Simulation summary

DFT-HSE06 gives Y3LaO6 (No. 8) a unit cell volume (20 atoms) of 284.6 Å³.